Simulation summary

| Formula | Space group | Functional | Remark | Result |
|---|---|---|---|---|
| NiBe (nickel beryllide) | Pm$\bar{3}$m | DFT-PBE | - | unit cell volume 17.80 Å³; number of formula units Z 1 |
| Ni5Zn4 | I4/mmm | DFT-r2SCAN | - | unit cell volume (Z = 2) 208.8 Å³ |
| CrB$_2$ (chromium diboride) | R$\bar{3}$m | DFT-r2SCAN | - | unit cell volume (hexagonal axes, Z = 6) 139.3 Å³; volume per atom 7.739 Å³ |
| Zn2ScAl3O8 | Cm | DFT-PBEsol | - | unit cell volume (Z = 2) 287.3 Å³ |
| VWRhPt | Pmmm | PET-OMat-S (machine-learned potential) | - | unit cell volume 58.31 Å³; number of formula units Z 1 |
| SiC (carborundum) | P3m1 | DFT (LDA) | - | unit cell volume 102.2 Å³; number of atoms in the cell 10 |
| MoWC | Pmn2$_1$ | DFT-r2SCAN | - | unit cell volume 74.47 Å³; number of atoms in the cell 6 |
| PbZn$_2$O$_3$ | Immm | DFT (LDA) | - | unit cell volume 145.2 Å³; number of atoms in the cell 12 |
| Sr2AuAl | R3m | DFT-PBEsol | - | unit cell volume (hexagonal axes) 412.6 Å³; number of formula units Z 3; volume per atom 34.38 Å³ |
| Pt6MgAl | Fm-3m | r2SCAN+D3(BJ)-ATM+SOC | - | unit cell volume 473.0 Å³; number of atoms in the cell 32; volume per atom 14.78 Å³ |
| MnSbS$_2$Br | C2/m | r2SCAN+rVV10 | - | unit cell volume (Z = 4) 456.4 Å³ |
| PbFCl-type CaFCl | - | DFT-r2SCAN | - | unit cell volume (Z = 2) 102.9 Å³ |
| VPt8 | I4/mmm | DFT-r2SCAN | - | unit cell volume 269.5 Å³; number of formula units Z 2; volume per atom 14.97 Å³ |
| beta-selenious anhydride | - | r2SCAN+rVV10 | - | unit cell volume 167.2 Å³; number of atoms in the cell 12 |
| HfMn2C2 | P-1 | DFT-r2SCAN | - | unit cell volume (60 atoms) 678.0 Å³ |
| Ag5Au3Si2 | Pmma | DFT-r2SCAN | - | unit cell volume 1438 Å³; number of atoms in the cell 80 |
| Pb3SnTe2Se2 | C2/m | DFT-PBEsol | - | unit cell volume (16 atoms) 484.4 Å³; volume per atom 30.28 Å³ |
| CdSc$_3$N | Pm$\bar{3}$m | DFT-HSE06 | - | unit cell volume (5 atoms) 88.35 Å³ |
| TiTaNi$_2$Al$_2$Si$_2$ | Pmm2 | DFT-r2SCAN | - | unit cell volume 109.5 Å³; number of atoms in the cell 8 |
| Na$_2$VO$_3$ | Cmc2$_1$ | r2SCAN+U | - | unit cell volume (Z = 4) 292.3 Å³; volume per atom 12.18 Å³ |
| BeZnTe$_2$ | Cm | DFT-r2SCAN | - | unit cell volume 407.6 Å³; number of atoms in the cell 16 |
| Ca$_2$AgInSe$_4$ | I$\bar{4}$2m | DFT-HSE06 | - | unit cell volume 510.8 Å³; number of atoms in the cell 16; volume per atom 31.93 Å³ |
| K$_3$AgF$_4$ | P6$_3$/mmc | DFT-PBEsol | - | unit cell volume 276.6 Å³; number of formula units Z 2 |
| Nb3HfCN3 | P4mm | MS1 | - | unit cell volume 88.17 Å³; number of formula units Z 1 |
| Fe$_2$MnPdNi$_4$ | Pmmm | PET-OMat-S (machine-learned potential) | not the ground state | unit cell volume 96.68 Å³; number of formula units Z 1 |
| W$_2$AlSi$_3$ | P4mm | mBEEF | - | unit cell volume (6 atoms) 81.32 Å³; volume per atom 13.55 Å³ |
| Au2ZnSnS3Se | P1 | DFT-HSE06 | - | unit cell volume 194.6 Å³; number of atoms in the cell 8 |
| SnWMoSe$_3$S$_3$ | Cm | rev-vdW-DF2 | - | unit cell volume 384.6 Å³; number of formula units Z 2 |
| TiZrCrRu | P4mm | MACE-MPA-0 (machine-learned potential) | - | unit cell volume 63.14 Å³; number of atoms in the cell 4; volume per atom 15.78 Å³ |
| InAl$_2$PAs$_2$ | Immm | HISS+SOC | - | unit cell volume 223.6 Å³; number of atoms in the cell 12 |
| Br (elemental bromine) | I4/m | CHGNet 0.3.0+D3(BJ) (machine-learned potential) | doubtful: it relaxed to a cell whose proportions differ from the given one's by over 8% | unit cell volume (16 atoms) 541.5 Å³ |
| YLaIrZn | F-43m | DFT-r2SCAN | - | unit cell volume (16 atoms) 363.0 Å³ |